According to r2SCAN meta-GGA, BaCm(PO4)2 [C2/c] has an E_hull of 75 meV per atom, a cohesion energy of 5.83 eV per atom, an electronic DOS g(E_F) of 0.44 per eV per atom, a band-structure Sommerfeld coefficient γ_band of 1.25 ×10⁻⁴ k_B/K per atom, a D_calc of 6.02 g cm⁻³ and a total magnetic moment of 6 μB per formula unit.

According to r2SCAN+rVV10, calcium hafnium sulfide (CaHf8S16) [P-3m1] has an E_hull of 7 meV per atom, a cohesion energy of 6.05 eV per atom, an electronic DOS g(E_F) of 0.34 per eV per atom, a band-structure Sommerfeld coefficient γ_band of 20.2 mJ/(mol K²), a D_calc of 5.76 g cm⁻³ and a formation energy with SOC of -1.849 eV per atom.

According to r2SCAN meta-GGA, intermetallic CaMg3Zn8 [P3m1] has an E_hull of 20 meV per atom, a cohesion energy of 1.78 eV per atom, an electronic DOS g(E_F) of 0.28 per eV per atom, a band-structure Sommerfeld coefficient γ_band of 7.9 mJ/(mol K²) and a D_calc of 5.21 g cm⁻³.

At the r2SCAN meta-GGA level, Ti2V3Ru [R-3m] shows an E_hull of 32 meV per atom, a cohesion energy of 5.21 eV per atom, an electronic DOS g(E_F) of 0.61 per eV per atom, a band-structure Sommerfeld coefficient γ_band of 8.64 mJ/(mol K²) and a D_calc of 6.56 g cm⁻³.

According to r2SCAN meta-GGA, ScZnAl2 [Cmcm] has an E_hull of 49 meV per atom, a cohesion energy of 3.57 eV per atom, an electronic DOS g(E_F) of 0.28 per eV per atom, a band-structure Sommerfeld coefficient γ_band of 2.60 mJ/(mol K²) and a D_calc of 4.06 g cm⁻³.

At the r2SCAN+rVV10 level, manganese palladium antimonide (MnPdSb6) [C2/m] shows an E_hull of 33 meV per atom, a cohesion energy of 3.24 eV per atom, an electronic DOS g(E_F) of 0.43 per eV per atom, a band-structure Sommerfeld coefficient γ_band of 8.08 mJ/(mol K²), a D_calc of 7.03 g cm⁻³ and a formation energy with SOC of -0.157 eV per atom.

According to r2SCAN meta-GGA, intermetallic HfPtZn [Cmcm] has an E_hull of 0.0 meV per atom, a cohesion energy of 5.41 eV per atom, an electronic DOS g(E_F) of 0.39 per eV per atom, a band-structure Sommerfeld coefficient γ_band of 2.79 mJ/(mol K²), a D_calc of 14.27 g cm⁻³ and a formation energy with SOC of -0.907 eV per atom.

According to r2SCAN meta-GGA, Gd2Fe3Si5 [P4/mnc] has an E_hull of 9 meV per atom, a cohesion energy of 5.07 eV per atom, an electronic DOS g(E_F) of 0.24 per eV per atom, a band-structure Sommerfeld coefficient γ_band of 5.6 mJ/(mol K²) and a D_calc of 6.95 g cm⁻³.